DFT results

## Al2CoRu in Fm-3m
PET-OMat-S (machine-learned potential) results
volume of the conventional unit cell: 202.3 Å³
number of formula units Z: 4

## AsPSb2Ta4 in P-3m1
HSE06 results
conventional cell volume: 153.6 Å³
number of formula units Z: 1
volume per atom: 19.20 Å³

## PuRhIn in P-62m
HSE06 results
remark: not the ground state
unit-cell volume (Z = 3): 196.8 Å³

## zinc-blende SiSn
LDA results
unit cell volume (8 atoms): 207.0 Å³

## wurtzite MgO
PBE results
volume of the conventional unit cell (Z = 2): 48.56 Å³

## LaBiIn2Se4 in P2/m
r2SCAN+rVV10 results
unit cell volume: 239.2 Å³
number of atoms in the cell: 8

## N3OS2Sc6 in C2/m
r2SCAN+rVV10 results
unit cell volume (Z = 2): 317.7 Å³

## B2CaPt3 in P6/mmm
r2SCAN results
unit cell volume (Z = 1): 83.86 Å³
volume per atom: 13.98 Å³